crystal	symmetry	method	net moment per formula unit [μB]
PdNiF6	R-3	r2SCAN+U	2.0
GaSc3O6	Ia-3	r2SCAN+rVV10	0.00
Bi2OCl2F2	C2/m	DFT (r2SCAN)	0.00
Sr2Y2Fe4O11	Cmmm	PBE+U	0.00